Computed values

Within vdW-DF-cx, monoclinic dibarium titanate is found to have a cell volume (Z = 4) of 486.4 Å³ and a volume per atom of 17.37 Å³.